DFT results

compound	symmetry	system	method	remark	result	experiment
Heusler TiCo₂Al	-	+1.2% biaxial strain in the (001) plane	TASK	doubtful	magnetization M 0.25 Bohr magnetons per atom	unstrained TiCo2Al (L2_1, Fm-3m): saturation moment per atom 0.177 μB
cubic LaMn₃Ti₄O₁₂	Im3̄, no. 204	-	r2SCAN+U	-	mean Bader effective charge QB of La 2.13 e; mean Bader effective charge QB of Mn 1.55 e; mean Bader effective charge QB of Ti 2.30 e; mean Bader effective charge QB of O -1.33 e	-
AgCuGa2Se4	I-4	N on Se's site, in the growth that favours it most	r2SCAN with HSE06 band edges	-	energy of formation for net charge 0 with the electron chemical potential at the VBM 2.92 eV; energy of formation for net charge -1 with the electron chemical potential at the VBM 2.97 eV	-
rhombohedral RbICl₂	R3̄m, no. 166	-	LDA	without LO-TO splitting	highest Γ-point phonon frequency 271 cm⁻¹	-
La2Ag4Zn3	Fmmm	-	r2SCAN	-	R(450 nm) 57 %; R(550 nm) 62 %; R(633 nm) 63 %; R(650 nm) 62 %	-
tetragonal Sr₂ZnO₂Br₂	I4/mmm, no. 139	-	r2SCAN+rVV10	-	mean atoms-in-molecules (AIM) basin volume for Sr 17.0 Å3; mean atoms-in-molecules (AIM) basin volume for Zn 9.8 Å3; mean atoms-in-molecules (AIM) basin volume for O 13.3 Å3; mean atoms-in-molecules (AIM) basin volume for Br 33.2 Å3	-
RbUO3	Pm-3m	at 300 K	r2SCAN+U	-	frequency at 50% cumulative lattice thermal conductivity 101 cm⁻¹; frequency at 90% cumulative lattice thermal conductivity 301 cm⁻¹	-
monoclinic CaBi₂O₄	C2/m, no. 12	tin atom occupying a bismuth lattice site	DD-RSH-CAM	-	(-/+) thermodynamic transition level above the valence band edge 2.70 eV; (-/+) thermodynamic transition level below the conduction band edge 1.09 eV	-